DFT results

According to DFT-PBEsol, zeta′-Au₅Sn has a total magnetic moment per formula unit of 0.00 μB. According to DFT-r2SCAN, Fe8Co2Ni (space group C2/m) has a total spin moment of 26.53 μB per formula unit.